Simulation summary

DFT (r2SCAN) predicts that MgYScIn (space group F-43m) has a cell volume of 391.0 Å³ and a number of formula units Z of 4.